Computed values

formula & space group & system & method & remark & result \\
\hline
V3Co4Ga & P4/mmm & - & DFT (r2SCAN) & - & V$_{zz}$(Co) -0.43 ×10²¹ V/m²; EFG asymmetry parameter η at the Co site 0.33; magnitude of the Co quadrupole coupling constant 4.33 MHz; highest Co NQR frequency 0.917 MHz; V$_{zz}$(Ga) 0.62 ×10²¹ V/m²; EFG asymmetry parameter η at the Ga site 0.00 \\
Na3GaI4 & I4/mmm & - & MACE-MPA-0 (machine-learned potential) & - & bulk modulus 16 GPa \\
C$_{12}$H$_{16}$AgBF$_{4}$N$_{4}$O$_{2}$ & P$\bar{4}$ & - & r²SCAN+rVV10 & - & bulk modulus 15 GPa \\
Sr(10$\bar{1}$0) grown on Y$_{3}$Ge$_{5}$(010), fit 2 & - & - & r²SCAN+rVV10 & - & separation work 1.57 J m-2; shortest interfacial contact distance 3.04 Å; Φ(Sr) − Φ(Y$_{3}$Ge$_{5}$) -1.38 eV \\
UNb2O7 & Cmcm & - & r²SCAN+U & - & bulk modulus 194 GPa \\
garnet YAG & Ia$\bar{3}$d & diffusion of oxygen-site carbon via oxygen vacancies, neutral charge state & DFT (r2SCAN) & - & migration barrier in all three dimensions 2.87 eV \\
copper hydride & P6$_{3}$mc & mobile electrons & HSE06+SOC & - & 600 K Seebeck coefficient when doped to 1e+18 carriers per cubic centimeter -564 μV K⁻¹; 600 K Seebeck coefficient when doped to 1e+19 carriers per cubic centimeter -367 μV K⁻¹; 600 K Seebeck coefficient when doped to 1e+20 carriers per cubic centimeter -178 μV K⁻¹; 600 K Seebeck coefficient when doped to 1e+21 carriers per cubic centimeter -54 μV K⁻¹ \\
CsK$_{2}$VSe$_{4}$ & I$\bar{4}$2m & - & r²SCAN+rVV10 & - & V$_{zz}$(Cs) -6.78 ×10²¹ V/m²; EFG asymmetry parameter η at the Cs site 0.00; magnitude of the Cs quadrupole coupling constant 0.562 MHz; highest Cs NQR frequency 0.120 MHz; V$_{zz}$(K) 3.27 ×10²¹ V/m²; EFG asymmetry parameter η at the K site 0.00 \\
MnPd$_{7}$Sb$_{2}$ & I4/mmm & - & DFT (r2SCAN) & - & interband part of Im ε(ω) at a photon energy of 3 eV 11; interband part of Im ε(ω) at a photon energy of 5 eV 5.4 \\
Sr$_{2}$CaPbTe$_{4}$ & P2/m & +1% uniaxial strain along [001] & DFT (LDA) & - & volume 33.5 Å³ per atom \\
Ca$_{3}$SnF$_{2}$ & Cmcm & - & r²SCAN shifted to the HSE06 gap & - & calculated onset energy in excess of the band gap E$_{g}$ 0.28 eV; photon energy at which the direct absorption coefficient reaches 10 μm⁻¹ 1.90 eV; theoretical maximum power conversion efficiency of a 0.5 μm thick solar cell from direct absorption 24.2 % \\
RbCaScBr$_{6}$ & P$\bar{3}$1c & - & r²SCAN+rVV10 & - & V$_{zz}$(Rb) -0.90 ×10²¹ V/m²; EFG asymmetry parameter η at the Rb site 0.00; magnitude of the Rb quadrupole coupling constant 2.92 MHz; highest Rb NQR frequency 1.46 MHz; V$_{zz}$(Ca) 0.44 ×10²¹ V/m²; EFG asymmetry parameter η at the Ca site 0.00 \\
Tl$_{2}$ReBr$_{2}$Cl$_{4}$ & I4/mmm & - & r²SCAN+rVV10 & - & n(Tl 6s) per atom summed over filled states 2.0; normalized first moment of the occupied Tl 6s projected density of states about the VBM -3.87 eV; n(Tl 6p) per atom summed over filled states 0.7; n(Re 5d) per atom summed over filled states 5.0; normalized first moment of the occupied Re 5d projected density of states about the VBM -3.05 eV; n(Br 4p) per atom summed over filled states 5.3 \\
Hg$_{2}$BrF & Cm & - & r²SCAN+rVV10 & - & V$_{zz}$(Br) 22.5 ×10²¹ V/m²; EFG asymmetry parameter η at the Br site 0.23; magnitude of the Br quadrupole coupling constant 168 MHz; highest Br NQR frequency 84.6 MHz; V$_{zz}$(F) 9.38 ×10²¹ V/m²; EFG asymmetry parameter η at the F site 0.43 \\
Mg$_{2}$GaGe & Amm2 & - & DFT (r2SCAN) & - & CIELAB lightness 77; CIELAB a* (+ red, − green) -1; CIE b* -11; CIELAB chroma 12 \\
K$_{2}$AgCuCl$_{6}$ & C2/m & - & r²SCAN+U+rVV10 & - & V$_{zz}$(Cu) -9.45 ×10²¹ V/m²; EFG asymmetry parameter η at the Cu site 0.03; magnitude of the Cu quadrupole coupling constant 50.3 MHz; highest Cu NQR frequency 25.1 MHz \\
CaSi$_{2}$O$_{5}$ & C2/c & on the lattice of CaGe2O5 & DFT (r2SCAN) & - & conduction-band effective mass 0.40 m0 \\
ZrSb(PO$_{4}$)$_{3}$ & R3c & - & DFT (r2SCAN) & - & V$_{zz}$(Zr) 5.04 ×10²¹ V/m²; EFG asymmetry parameter η at the Zr site 0.00; magnitude of the Zr quadrupole coupling constant 21.4 MHz; highest Zr NQR frequency 6.43 MHz; V$_{zz}$(Sb) -0.44 ×10²¹ V/m²; EFG asymmetry parameter η at the Sb site 0.00 \\
Pd$_{2}$PtAu & R$\bar{3}$m & - & DFT (r2SCAN) & - & interband part of Im ε(ω) at a photon energy of 3 eV 10; interband part of Im ε(ω) at a photon energy of 5 eV 4.4 \\
Sc4BiS3 & I4/mmm & +1% uniaxial strain along [110] & DFT (PBEsol) & - & density of electronic states g(E) within roughly 0.2 eV on either side of the Fermi level 0.472 states/eV per atom; energy difference ΔE with respect to the unstrained lattice 0.515 meV per atom; σ$_{uniaxial}$ (tensile > 0) 0.925 GPa \\
In3Sn3RuSi2AsO8 & R3m & - & r²SCANh & - & total magnetic moment per atom 0.00 μB per atom \\
Sc$_{2}$Ti$_{5}$O$_{13}$ & Cmcm & - & DFT (r2SCAN) & - & volume 11.9 Å³ per atom \\
largely disordered Zr$_{3}$Ca gate on a-ZrO$_{2}$ & - & - & r²SCAN with HSE06 band edges & a learned potential made the glass; doubtful & hole barrier height 4.325 eV \\
CaCu2Si2 & I4/mmm & Cu and Si on each other's sites, charge: 0 & DFT (r2SCAN) & - & close anti-site pair energy 1.07 eV \\